Calculated properties

Task: estimate the r²SCAN result for AgTa3O8 (P21/c).
Answer: conduction-band density-of-states effective mass 8.9 m_0, conduction band effective density of states Nc at 300 K 6.7e+20 cm^-3, energy separation between the two lowest conduction bands 0.00 eV, effective hole mass 5.7 m_0, DOS effective mass m*_DOS (holes) 7.0 m_0 and effective density of states at the valence band edge at 300 K 4.7e+20 cm^-3

Task: estimate the r²SCAN result for LiInSi₂O₆ clinopyroxene.
Answer: conduction-band density-of-states effective mass 0.47 m_0, conduction band effective density of states Nc at 300 K 8.2e+18 cm^-3, energy separation between the two lowest conduction bands 2.73 eV, effective hole mass 5.1 m_0, DOS effective mass m*_DOS (holes) 7.5 m_0 and effective density of states at the valence band edge at 300 K 5.2e+20 cm^-3

Q: What does r2SCAN+rVV10 give for La₂SiCl₂ (P-3m1)?
A: The conduction-band density-of-states effective mass is 1.1 m_0, the conduction band effective density of states Nc at 300 K is 2.7e+19 cm^-3, the energy separation between the two lowest conduction bands is 1.66 eV, the effective hole mass is 1.7 m_0, the DOS effective mass m*_DOS (holes) is 4.6 m_0 and the effective density of states at the valence band edge at 300 K is 2.5e+20 cm^-3.

Q: What does r2SCAN+rVV10 give for Cs₃Sm₂AcTe₆ (C2/m)?
A: The conduction-band density-of-states effective mass is 1.2 m_0, the conduction band effective density of states Nc at 300 K is 3.2e+19 cm^-3, the energy separation between the two lowest conduction bands is 0.27 eV, the effective hole mass is 0.68 m_0, the DOS effective mass m*_DOS (holes) is 1.2 m_0 and the effective density of states at the valence band edge at 300 K is 3.4e+19 cm^-3.

Q: What does r²SCAN give for Li₂YPuF₈ (I-4)?
A: The conduction-band density-of-states effective mass is 35 m_0, the conduction band effective density of states Nc at 300 K is 5.1e+21 cm^-3, the spacing of the two lowest conduction bands in the spin channel of the CBM is 0.14 eV, the energy separation to the opposite-spin conduction band minimum is 1.61 eV, the DOS effective mass m*_DOS (holes) is 34 m_0 and the effective density of states at the valence band edge at 300 K is 4.9e+21 cm^-3.

Q: What does r2SCAN+rVV10 give for Rb₂CeAcTe₄ (P2/m)?
A: The conduction-band density-of-states effective mass is 17 m_0, the conduction band effective density of states Nc at 300 K is 1.8e+21 cm^-3, the spacing of the two lowest conduction bands in the spin channel of the CBM is 0.00 eV, the DOS effective mass m*_DOS (holes) is 24 m_0, the effective density of states at the valence band edge at 300 K is 2.9e+21 cm^-3 and the energy offset ΔE to the next same-spin valence band is 0.77 eV.

Task: estimate the r²SCAN result for AgScSe₂ (R3m).
Answer: conduction-band density-of-states effective mass 2.2 m_0, conduction band effective density of states Nc at 300 K 8.1e+19 cm^-3, energy separation between the two lowest conduction bands 1.43 eV, effective hole mass 0.52 m_0, DOS effective mass m*_DOS (holes) 0.87 m_0 and effective density of states at the valence band edge at 300 K 2.1e+19 cm^-3

Task: estimate the r2SCAN+rVV10 result for C5H12ClNO2 (P21).
Answer: conduction-band density-of-states effective mass 10 m_0, conduction band effective density of states Nc at 300 K 8.4e+20 cm^-3, energy separation between the two lowest conduction bands 0.00 eV, effective hole mass 8.9 m_0, DOS effective mass m*_DOS (holes) 14 m_0 and effective density of states at the valence band edge at 300 K 1.3e+21 cm^-3